When RbSrRhF6 (space group Imma) is calculated with r2SCAN shifted to the HSE06 gap, the refractive index extrapolated to infinite wavelength is 1.55, the ε_inf is 2.40, the RI at 589 nm is 1.57, the long-wavelength Δn is 0.025, the 589 nm birefringence is 0.046 and the Abbe number (νd) is 33.
We ran r2SCAN+rVV10 on Zn2Ga2Te3 (space group I4_1/amd) and found that its atomic volume is 28 Å³/atom.
We ran r²SCAN on Sc3FeGa5 (space group Amm2) and found that its iron electric field gradient (Vzz) is -2.89 ×10²¹ V/m² and its Fe quadrupolar asymmetry parameter ηQ is 0.70.
We ran r²SCAN on MnPtCu2 (space group I4/mmm) (+4.5% strain along the [110] axis, no transverse cell relaxation) and found that its lowest ω_opt(Γ) (< 0 if imaginary) is 132.8 cm-1.
We ran r²SCAN on Ti2MoCo6Al3 (space group P4/mmm) (remark: doubtful: it includes the strain energy of another functional's geometry) and found that its formation energy is -0.4 eV/atom.
We ran r²SCAN on Ca2Cu3As4 (space group Ibam) and found that its formation energy is -0.6 eV/atom.
We ran r²SCAN on CuAgSb (space group F-43m) and found that its Bader volume averaged over Cu sites is 13.4 Å^3, its Bader volume averaged over Ag sites is 19.3 Å^3 and its Bader volume averaged over Sb sites is 25.7 Å^3.
We ran r2SCAN+rVV10 on Ba3Sn2Sb4 (space group C2/m) and found that its atomic volume is 37 Å³/atom.
When LaPtIn2 (space group Cmcm) is calculated with r²SCAN, the C44 is 37.2 GPa, the C55 is 65.6 GPa and the C66 is 20.4 GPa.
We ran r2SCAN+rVV10 on Na6AuBr8 (space group I4/mmm) and found that its modulus of the Au atomic spin moment with SO coupling is 0.40 Bohr magnetons.
When Cs3(SH)2(SeH) (space group P-1) is calculated with r²SCAN, the self-trapping energy of the hole polaron is 0.83 eV and the single-particle level of the hole polaron measured from the VBM is 2.46 eV.
We ran r2SCAN+rVV10 on Rb2CeY2S6 (space group C2/m) and found that its mean Bader effective charge QB of Rb is 0.82 e, its mean Bader effective charge QB of Ce is 1.98 e, its mean Bader effective charge QB of Y is 2.03 e and its mean Bader effective charge QB of S is -1.28 e.